Crystal	Space group	Method	Result
CoNi5Pt6	No. 65	DFT-r2SCAN	N_3d(EF) of Co in states/(eV·Co atom) 1.38; N_3d(EF) of Ni in states/(eV·Ni atom) 1.13; N_5d(EF) of Pt in states/(eV·Pt atom) 0.44
ErZnAl	No. 194	DFT-r2SCAN	N_5d(EF) of Er in states/(eV·Er atom) 1.20; N_3d(EF) of Zn in states/(eV·Zn atom) 0.027; N_3p(EF) of Al in states/(eV·Al atom) 0.42
YAl3Ge3	No. 148	DFT-r2SCAN	N_4d(EF) of Y in states/(eV·Y atom) 0.19; N_3p(EF) of Al in states/(eV·Al atom) 0.041; N_4s(EF) of Ge in states/(eV·Ge atom) 0.012; N_4p(EF) of Ge in states/(eV·Ge atom) 0.088
CaIr2Si2	No. 129	DFT-r2SCAN	N_3d(EF) of Ca in states/(eV·Ca atom) 0.33; N_5d(EF) of Ir in states/(eV·Ir atom) 0.37; N_3p(EF) of Si in states/(eV·Si atom) 0.34
Y3NiRh2	No. 164	DFT-r2SCAN	N_4d(EF) of Y in states/(eV·Y atom) 0.36; N_3d(EF) of Ni in states/(eV·Ni atom) 0.50; N_4d(EF) of Rh in states/(eV·Rh atom) 0.42
La2IrS5	Pbam	DFT-r2SCAN	N_5d(EF) of La in states/(eV·La atom) 0.050; N_4f(EF) of La in states/(eV·La atom) 0.027; N_5d(EF) of Ir in states/(eV·Ir atom) 1.18; N_3p(EF) of S in states/(eV·S atom) 0.37
Mg2NbPd3	No. 123	DFT-r2SCAN	N_4d(EF) of Nb in states/(eV·Nb atom) 1.10; N_4d(EF) of Pd in states/(eV·Pd atom) 0.16
ZrPd5Au2	No. 55	DFT-r2SCAN	N_4d(EF) of Zr in states/(eV·Zr atom) 0.36; N_4d(EF) of Pd in states/(eV·Pd atom) 0.19; N_5d(EF) of Au in states/(eV·Au atom) 0.059
La3Pd2Pt2Ge4	No. 71	DFT-r2SCAN	N_5d(EF) of La in states/(eV·La atom) 0.81; N_4f(EF) of La in states/(eV·La atom) 0.091; N_4d(EF) of Pd in states/(eV·Pd atom) 0.21; N_5d(EF) of Pt in states/(eV·Pt atom) 0.46; N_4s(EF) of Ge in states/(eV·Ge atom) 0.025; N_4p(EF) of Ge in states/(eV·Ge atom) 0.50
Pd8P2S	No. 12	DFT-r2SCAN	N_4d(EF) of Pd in states/(eV·Pd atom) 0.40; N_3p(EF) of P in states/(eV·P atom) 0.43; N_3p(EF) of S in states/(eV·S atom) 0.80
HfIr3	No. 221	DFT-r2SCAN	N_5d(EF) of Hf in states/(eV·Hf atom) 0.27; N_5d(EF) of Ir in states/(eV·Ir atom) 0.66
UNpSbN2	No. 107	DFT-r2SCAN	N_6d(EF) of U in states/(eV·U atom) 0.016; N_5f(EF) of U in states/(eV·U atom) 0.16; N_6d(EF) of Np in states/(eV·Np atom) 0.025; N_5f(EF) of Np in states/(eV·Np atom) 0.17; N_5s(EF) of Sb in states/(eV·Sb atom) 0.003; N_5p(EF) of Sb in states/(eV·Sb atom) 0.083
Ba2La2Cu2Fe2O11	No. 99	r²SCAN+U	N_5d(EF) of Ba in states/(eV·Ba atom) 0.013; N_5d(EF) of La in states/(eV·La atom) 0.002; N_4f(EF) of La in states/(eV·La atom) 0.001; N_3d(EF) of Cu in states/(eV·Cu atom) 0.17; N_3d(EF) of Fe in states/(eV·Fe atom) 0.080; N_2p(EF) of O in states/(eV·O atom) 0.080
Er5Ga3	No. 193	DFT-r2SCAN	N_5d(EF) of Er in states/(eV·Er atom) 0.85; N_4s(EF) of Ga in states/(eV·Ga atom) 0.018; N_4p(EF) of Ga in states/(eV·Ga atom) 0.89
RbAgI3	Cmc21	r²SCAN+rVV10	N_4d(EF) of Ag in states/(eV·Ag atom) 0.033; N_5p(EF) of I in states/(eV·I atom) 0.16
Y3NiSn7	No. 38	DFT-r2SCAN	N_4d(EF) of Y in states/(eV·Y atom) 0.46; N_3d(EF) of Ni in states/(eV·Ni atom) 0.39; N_5s(EF) of Sn in states/(eV·Sn atom) 0.062; N_5p(EF) of Sn in states/(eV·Sn atom) 0.26